Computed values

Cd4SnSe2Te3 in R-3m; PET-OMat-S (machine-learned potential); lowest optical-branch frequency at the BZ center (negative for an imaginary mode): -36.85 cm⁻¹
Ag2SbS3 in Immm; r²SCAN; total DOS at the Fermi energy calculated with SOC: 0.38 per eV per atom
UMn4Al8 in I4/mmm; MACE-MPA-0 (machine-learned potential); ΔEf: -0.28 eV atom⁻¹
Ba2HgCu in R3m; MACE-MPA-0 (machine-learned potential); Voigt–Reuss–Hill shear modulus: 4.77 GPa; polycrystalline Young's modulus (Hill): 12.35 GPa; elastic modulus C11: 21.88 GPa; elastic modulus C12: 9.68 GPa; elastic modulus C13: 4.57 GPa; elastic modulus C33: 13.10 GPa
Rh2Zn3 in P4/m; isotropic Eliashberg theory in r2SCAN; r2SCAN-based isotropic Migdal–Eliashberg critical temperature corrected for spin-orbit interaction where applicable: 0.0 K
RaSeCl in Immm; r2SCAN+rVV10; ΔE(VB1–VB2): 0.02 eV
K3Mo2O6F3 in P63/mmc; r²SCAN; E_above_hull: 0.0 meV/atom; cohesive energy: 4.91 eV atom⁻¹; ρ_calc: 3.44 g/cc
GaAl2Bi3 in Imm2, on the lattice of GaAl2Sb3; evGW@r2SCAN; calculated energy band gap: 0.46 eV
Li2PbMnBr6 in R3; r2SCAN+U+rVV10; E_above_hull: 38 meV/atom; ρ_calc: 4.71 g/cc; DFT+SOC formation energy: -1.320 eV atom⁻¹
CaCrCoP2 in I-4m2; r²SCAN; modulus of elasticity in shear: 47.2 GPa; elastic modulus: 114 GPa; transverse contraction ratio: 0.21; ρ_calc: 4.45 g/cc; hydrostatic bulk modulus: 57.4 GPa; A^U: 2.1
Sc2AlN in C2/c; r²SCAN; Sc 3d electron count per atom (filled states): 1.7; occupied Sc 3d band centre relative to EF: -2.36 eV; Al 3p electron count per atom (filled states): 2.5; occupied Al 3p band centre relative to EF: -2.28 eV; N 2p electron count per atom (filled states): 4.2; occupied N 2p band centre relative to EF: -4.07 eV
manganese(II) perrhenate in C2/m; HSE06; calculated monolayer energy gap: 3.86 eV